DFT results

[r2SCAN] Co2Pt (Cm): net moment = 4.22 μB per formula unit